DFT results

formula	space group	theory	remark	net magnetic moment [μB per formula unit]
Mg₂CuF₈	C2/m	PBEsol	another spin order may be lower	1.00
Ni₉Al₆Si₁₀	R3m	r2SCAN	-	0.00